Computed values

compound & space group & system & theory & remark & result \\
\hline
Sr2CdAs2 & Pmmn & - & HSE & - & ΔE_f -1.02 eV atom⁻¹ \\
Zn5La2Ca3Se4 & #166 & pair: Ca La & PET-MAD, in a cluster expansion on structures that the potential relaxed and DFT didn't & - & order–disorder T_c (MLIP cluster expansion) 2518 K; fraction of antisite defects at 1000 K (ML potential cluster expansion) 4.9 %; cluster-expansion ordering energy based on a machine-learned interatomic potential 52 meV per atom \\
Ta2Ac2Ca3N6 & #139 & - & r²SCAN & - & V/N 19.5 Å³/atom \\
Mn3KO6 & #11 & - & r²SCAN & - & max. atomic moment 3.18 μB; net magnetization 0.00 T; energy of the lowest non-ferromagnetic order relative to the ferromagnetic state -44 meV per magnetic atom \\
KICl4 & #140 & - & HISS & - & band gap calculated with HISS 3.95 eV; calculated E_g^dir − E_g (HISS) 0.00 eV \\
MoTiPb2O7 & #46 & - & r²SCAN & - & V/N 13.5 Å³/atom \\
D022 VAl3 & I4/mmm & +3% biaxial strain in the (001) plane, other dimensions held & RPBE & doubtful & mean density of states in a window of roughly ±0.2 eV centred on E_F 0.221 states/eV per atom \\
Cs2MnF4 & Pnma & - & r2SCAN+U & - & mass density 4.18 g/cc; ΔE vs. competing phases 93 meV per atom \\
Mg2ZnO3 & I4/mmm & +0.75% biaxial strain in the (001) plane & GGA-PBEsol & - & C13 111.6 GPa; C33 293.2 GPa; C44 121.3 GPa; E_strain 0.752 meV per atom; mean in-plane stress σ_∥ (positive = tensile) 2.171 GPa; VRH Poisson's ratio 0.240 \\
HgMgBa & #129 & - & isotropic Eliashberg theory in PBEsol & - & superconducting critical temperature T_c from the isotropic Eliashberg equations 0.3 K \\
NaAsSeS & #9 & - & rev-vdW-DF2 & - & mass density 3.57 g/cc; ΔE vs. competing phases -17 meV per atom \\
MgRbBr3 & #194 & - & r2SCAN+rVV10 & - & ΔE_f -1.85 eV atom⁻¹ \\